r2SCAN meta-GGA predicts that HfMnPt2 (I4/mmm) has a cell volume V (Z = 2) of 130.2 Å³ and a volume per atom of 16.27 Å³.
GGA-PBE gives CsBe2BO3F2 (R32) a cell volume V (hexagonal axes, Z = 3) of 383.0 Å³ and a volume per atom of 14.18 Å³.
r²SCAN+rVV10 gives rhombohedral Rb₃Ce₃ZrSe₈ (R3̄m, #166) a cell volume V (hexagonal axes, 45 atoms) of 1515 Å³.
r2SCAN meta-GGA predicts that cubic BeAl₂O₄ (beryllium aluminum oxide) (Fd3̄m, #227) has a cell volume V (56 atoms) of 455.3 Å³.